DFT results

r2SCAN with HSE06 band edges predicts that interstitial Sc in Sc4In2O9 (P-3c1) (in the growth that favours it most) (remark: further charges may be stable) has a formation energy E_f of the defect with charge +3 for a Fermi level at the top of the valence band of -5.66 eV and a formation energy E_f of the defect with charge +2 for a Fermi level at the top of the valence band of -1.87 eV.
r2SCAN with HSE06 band edges gives In on Cd's site in CdGeAsP (Cc) (in the growth that favours it most) (remark: further charges may be stable) a formation energy E_f of the defect with charge +1 for a Fermi level at the top of the valence band of -0.29 eV and a formation energy E_f of the defect with charge 0 for a Fermi level at the top of the valence band of 0.73 eV.
r2SCAN with HSE06 band edges predicts that hydrogen at an interstitial site (H_i) in CaGa2S4 (No. 70) (in the growth that favours it most) has a formation energy E_f of the defect with charge +1 for a Fermi level at the top of the valence band of -0.16 eV, a formation energy E_f of the defect with charge 0 for a Fermi level at the top of the valence band of 2.73 eV and a formation energy E_f of the defect with charge -1 for a Fermi level at the top of the valence band of 3.87 eV.
r2SCAN+rVV10 with HSE06 band edges predicts that lanthanum on the barium site (La_Ba) in BaCuScTe2Se (No. 63) (in the growth that favours it most) (remark: further charges may be stable) has a formation energy E_f of the defect with charge +1 for a Fermi level at the top of the valence band of 0.00 eV and a formation energy E_f of the defect with charge 0 for a Fermi level at the top of the valence band of 1.00 eV.
r2SCAN with HSE06 band edges gives La vacancy in Sr2LaGaO5 (Fmmm) (in the growth that favours it most) a formation energy E_f of the defect with charge +1 for a Fermi level at the top of the valence band of 3.40 eV, a formation energy E_f of the defect with charge 0 for a Fermi level at the top of the valence band of 3.45 eV and a formation energy E_f of the defect with charge -3 for a Fermi level at the top of the valence band of 6.26 eV.
r2SCAN+rVV10 with HSE06 band edges predicts that fluorine on the sulfur site (F_S) in RbYS2 (No. 166) (in the growth that favours it most) has a formation energy E_f of the defect with charge +1 for a Fermi level at the top of the valence band of -1.98 eV and a formation energy E_f of the defect with charge 0 for a Fermi level at the top of the valence band of 1.22 eV.
r2SCAN with HSE06 band edges gives a missing oxygen atom (v_O) in double perovskite Ba2CaMoO6 (in the growth that favours it most) (remark: further charges may be stable; The perfect crystal gains by a distortion that a defect or a carrier set off in another calculation, so it is probably unstable at 0 K, and these numbers are for the undistorted form) a formation energy E_f of the defect with charge +2 for a Fermi level at the top of the valence band of -5.53 eV and a formation energy E_f of the defect with charge +1 for a Fermi level at the top of the valence band of -2.90 eV.
r2SCAN+rVV10 with HSE06 band edges gives vanadium on the germanium site in TlLaGeSe4 (No. 61) (in the growth that favours it most) a formation energy E_f of the defect with charge +1 for a Fermi level at the top of the valence band of -0.22 eV, a formation energy E_f of the defect with charge 0 for a Fermi level at the top of the valence band of 0.66 eV and a formation energy E_f of the defect with charge -1 for a Fermi level at the top of the valence band of 1.83 eV.
r2SCAN with HSE06 band edges gives aluminum on the magnesium site (Al_Mg) in Mg3WO6 (No. 148) (in the growth that favours it most) a formation energy E_f of the defect with charge +1 for a Fermi level at the top of the valence band of -2.62 eV, a formation energy E_f of the defect with charge 0 for a Fermi level at the top of the valence band of 1.30 eV and a formation energy E_f of the defect with charge -1 for a Fermi level at the top of the valence band of 6.80 eV.
r2SCAN with HSE06 band edges gives nitrogen on the sulfur site (N_S) in ordered MgSe0.2S0.8 (No. 139) (site 4e at 0 0 0.3, in the growth that favours it most) a formation energy E_f of the defect with charge +1 for a Fermi level at the top of the valence band of 2.10 eV, a formation energy E_f of the defect with charge 0 for a Fermi level at the top of the valence band of 2.22 eV and a formation energy E_f of the defect with charge -1 for a Fermi level at the top of the valence band of 2.91 eV.
r2SCAN+rVV10 with HSE06 band edges gives Ti on V's site in α-V2O5 (Pmmn) (in the growth that favours it most) a formation energy E_f of the defect with charge +2 for a Fermi level at the top of the valence band of -0.87 eV, a formation energy E_f of the defect with charge 0 for a Fermi level at the top of the valence band of 2.12 eV and a formation energy E_f of the defect with charge -1 for a Fermi level at the top of the valence band of 3.43 eV.
r2SCAN with HSE06 band edges predicts that lithium at an interstitial site (Li_i) in orthorhombic-I HfO2 (in the growth that favours it most) has a formation energy E_f of the defect with charge +1 for a Fermi level at the top of the valence band of -2.81 eV.
r2SCAN with HSE06 band edges predicts that fluorine on the oxygen site (F_O) in double perovskite Ba2InTaO6 (in the growth that favours it most) (remark: further charges may be stable) has a formation energy E_f of the defect with charge +1 for a Fermi level at the top of the valence band of -2.51 eV and a formation energy E_f of the defect with charge 0 for a Fermi level at the top of the valence band of 2.31 eV.
r2SCAN with HSE06 band edges gives a missing arsenic atom (Va_As) in Ag2VO2(AsO4) (No. 2) (in the growth that favours it most) a formation energy E_f of the defect with charge -5 for a Fermi level at the top of the valence band of 14.75 eV.
r2SCAN with HSE06 band edges predicts that a missing silicon atom (v_Si) in Pr5Si2O8(SeO3)3F (No. 2) (site 2i at 0.12 0.72 0.38, in the growth that favours it most) has a formation energy E_f of the defect with charge -4 for a Fermi level at the top of the valence band of 14.94 eV.
r2SCAN with HSE06 band edges predicts that a missing beryllium atom (v_Be) in wurtzite BeTe (in the growth that favours it most) has a formation energy E_f of the defect with charge +2 for a Fermi level at the top of the valence band of 2.95 eV, a formation energy E_f of the defect with charge 0 for a Fermi level at the top of the valence band of 2.17 eV, a formation energy E_f of the defect with charge -1 for a Fermi level at the top of the valence band of 2.32 eV and a formation energy E_f of the defect with charge -2 for a Fermi level at the top of the valence band of 2.93 eV.
r2SCAN+rVV10 with HSE06 band edges gives Sm on Sb's site in SbAsSe3 (Pnma) (in the growth that favours it most) (remark: further charges may be stable) a formation energy E_f of the defect with charge +2 for a Fermi level at the top of the valence band of 0.60 eV, a formation energy E_f of the defect with charge 0 for a Fermi level at the top of the valence band of 0.72 eV and a formation energy E_f of the defect with charge -2 for a Fermi level at the top of the valence band of 2.40 eV.
r2SCAN with HSE06 band edges predicts that V on In's site in brownmillerite Sr2In2O5 (Ima2) (site 4b at 0.25 0.56 0.03, in the growth that favours it most) (remark: further charges may be stable) has a formation energy E_f of the defect with charge +2 for a Fermi level at the top of the valence band of -2.79 eV.
r2SCAN+rVV10 with HSE06 band edges gives a missing nitrogen atom (v_N) in C6H4N4O3Zn (No. 14) (site 4e at 0.36 0.02 0.89, in equilibrium with the phases into which the crystal would decompose) (remark: further charges may be stable) a formation energy E_f of the defect with charge +1 for a Fermi level at the top of the valence band of -2.91 eV, a formation energy E_f of the defect with charge 0 for a Fermi level at the top of the valence band of 0.27 eV and a formation energy E_f of the defect with charge -1 for a Fermi level at the top of the valence band of 4.44 eV.
r2SCAN with HSE06 band edges gives fluorine on the sulfur site (F_S) in B1 CaS (in the growth that favours it most) a formation energy E_f of the defect with charge +1 for a Fermi level at the top of the valence band of -2.12 eV and a formation energy E_f of the defect with charge 0 for a Fermi level at the top of the valence band of 1.25 eV.
r2SCAN with HSE06 band edges gives europium on the strontium site (Eu_Sr) in Ba2SrWO6 (No. 148) (in the growth that favours it most) (remark: Its formation energy is below zero at every Fermi level, so either the crystal takes up this defect in bulk, or a competing phase that would limit it isn't listed) a formation energy E_f of the defect with charge +3 for a Fermi level at the top of the valence band of -5.74 eV, a formation energy E_f of the defect with charge +2 for a Fermi level at the top of the valence band of -4.70 eV, a formation energy E_f of the defect with charge +1 for a Fermi level at the top of the valence band of -3.38 eV and a formation energy E_f of the defect with charge 0 for a Fermi level at the top of the valence band of -0.17 eV.
r2SCAN with HSE06 band edges gives a gallium-on-silver antisite defect (Ga_Ag) in tetragonal AgGaS2 (in the growth that favours it most) (remark: further charges may be stable) a formation energy E_f of the defect with charge +2 for a Fermi level at the top of the valence band of -1.25 eV, a formation energy E_f of the defect with charge +1 for a Fermi level at the top of the valence band of 0.19 eV and a formation energy E_f of the defect with charge 0 for a Fermi level at the top of the valence band of 1.60 eV.
r2SCAN+rVV10 with HSE06 band edges gives fluorine on the oxygen site (F_O) in WOBr4 (No. 79) (in equilibrium with the phases into which the crystal would decompose) (remark: further charges may be stable) a formation energy E_f of the defect with charge +1 for a Fermi level at the top of the valence band of -1.73 eV.
r2SCAN with HSE06 band edges predicts that lithium at an interstitial site (Li_i) in hexagonal Dy2O3 (in the growth that favours it most) (remark: further charges may be stable) has a formation energy E_f of the defect with charge +1 for a Fermi level at the top of the valence band of -2.66 eV.
r2SCAN with HSE06 band edges gives a missing silicon atom (v_Si) in Mg2Si2As3P (No. 5) (in the growth that favours it most) (remark: further charges may be stable) a formation energy E_f of the defect with charge +2 for a Fermi level at the top of the valence band of 1.23 eV, a formation energy E_f of the defect with charge +1 for a Fermi level at the top of the valence band of 1.76 eV, a formation energy E_f of the defect with charge 0 for a Fermi level at the top of the valence band of 2.36 eV, a formation energy E_f of the defect with charge -1 for a Fermi level at the top of the valence band of 4.04 eV, a formation energy E_f of the defect with charge -2 for a Fermi level at the top of the valence band of 5.64 eV and a formation energy E_f of the defect with charge -3 for a Fermi level at the top of the valence band of 7.44 eV.
r2SCAN+rVV10 with HSE06 band edges predicts that oxygen on the sulfur site (O_S) in β-HgS (No. 216) (in the growth that favours it most) has a formation energy E_f of the defect with charge +2 for a Fermi level at the top of the valence band of 1.14 eV, a formation energy E_f of the defect with charge 0 for a Fermi level at the top of the valence band of 1.48 eV and a formation energy E_f of the defect with charge -1 for a Fermi level at the top of the valence band of 2.78 eV.
r2SCAN+rVV10 with HSE06 band edges predicts that a missing bromine atom (v_Br) in C28H20Br2HgN8O2 (No. 2) (in equilibrium with the phases into which the crystal would decompose) (remark: further charges may be stable) has a formation energy E_f of the defect with charge +1 for a Fermi level at the top of the valence band of -0.86 eV, a formation energy E_f of the defect with charge 0 for a Fermi level at the top of the valence band of 0.49 eV and a formation energy E_f of the defect with charge -1 for a Fermi level at the top of the valence band of 1.65 eV.
r2SCAN with HSE06 band edges gives germanium on the antimony site (Ge_Sb) in half-Heusler YNiSb (in the growth that favours it most) a formation energy E_f of the defect with charge 0 for a Fermi level at the top of the valence band of 0.53 eV and a formation energy E_f of the defect with charge -1 for a Fermi level at the top of the valence band of 0.55 eV.
r2SCAN with HSE06 band edges gives hydrogen at an interstitial site (H_i) in cubic pyrochlore Y2Ge2O7 (in the growth that favours it most) a formation energy E_f of the defect with charge +1 for a Fermi level at the top of the valence band of -1.60 eV and a formation energy E_f of the defect with charge -1 for a Fermi level at the top of the valence band of 6.68 eV.
r2SCAN with HSE06 band edges predicts that oxygen on the nitrogen site (O_N) in orthorhombic MgSnN2 (site 4a at 0.08 0.62 0.38, in equilibrium with the phases into which the crystal would decompose) has a formation energy E_f of the defect with charge 0 for a Fermi level at the top of the valence band of 1.81 eV.
r2SCAN with HSE06 band edges gives Nb on Ti's site in NaCuTiS3 (Pnma) (in the growth that favours it most) a formation energy E_f of the defect with charge +1 for a Fermi level at the top of the valence band of -0.17 eV and a formation energy E_f of the defect with charge 0 for a Fermi level at the top of the valence band of 0.36 eV.
r2SCAN with HSE06 band edges gives tin on the gallium site (Sn_Ga) in Ga3O3(PO4) (No. 160) (in the growth that favours it most) a formation energy E_f of the defect with charge +1 for a Fermi level at the top of the valence band of -2.69 eV and a formation energy E_f of the defect with charge -1 for a Fermi level at the top of the valence band of 7.00 eV.